Calculated properties

1. NaCuHgSnSSe3 (No. 1): GGA-PBEsol ΔHf -0.42 eV per atom
2. La2MgSb4 (No. 115): r2SCAN+rVV10 ΔHf -0.99 eV per atom
3. PdAs2S4 (No. 14): r2SCAN+rVV10 ΔHf -0.09 eV per atom
4. ThCu2P2 (No. 164): LAK ΔHf -0.89 eV per atom
5. spinel Sc2CdS4: GGA-PBEsol ΔHf -1.59 eV per atom
6. CdInAsS (No. 160): r2SCAN+rVV10 ΔHf -0.55 eV per atom
7. A15 V3Pd (No. 223): optPBE-vdW ΔHf -0.12 eV per atom
8. HfZrZn2 (No. 123): LDA ΔHf -0.24 eV per atom
9. Co2Pd5Pt4 (No. 10): r²SCAN ΔHf -0.03 eV per atom
10. Mg3ZnSn2O8 (No. 166): SevenNet-l3i5 (machine-learned potential) ΔHf -2.03 eV per atom
11. CuAu-ordered CuAlSe2 (No. 115): r2SCAN+rVV10 ΔHf -0.64 eV per atom
12. TaNi5 (No. 189): r²SCAN ΔHf -0.18 eV per atom
13. ZnMoPt6 (No. 123): GGA-PBEsol ΔHf -0.35 eV per atom
14. SrCu4As2 (No. 166): PET-OMat-S (machine-learned potential) ΔHf -0.34 eV per atom
15. La2GaGe3 (No. 69): r²SCAN ΔHf -0.76 eV per atom
16. CsCd(NO3)Br2 (No. 194): r2SCAN+rVV10 ΔHf -1.06 eV per atom
17. YVO2(SeO3)2 (No. 39): r²SCAN ΔHf -1.99 eV per atom
18. As2SeOBr2 (No. 6): rev-vdW-DF2 ΔHf -0.60 eV per atom
19. PbAl4O8 (No. 12): r²SCAN ΔHf -2.70 eV per atom
20. AcNpTiO6 (P312): r²SCAN ΔHf -3.45 eV per atom
21. V2FeC2 (No. 36): MS-B86bl (remark: doubtful: it includes the strain energy of another functional's geometry) ΔHf -0.23 eV per atom
22. antiferroelectric orthorhombic PbHfO3: r2SCAN, corrected for spin-orbit coupling ΔHf -2.69 eV per atom
23. La3SbO (Pm-3m): r2SCAN+rVV10 ΔHf -1.80 eV per atom
24. tetragonal SrSnO3: MACE-MPA-0 (machine-learned potential) ΔHf -2.38 eV per atom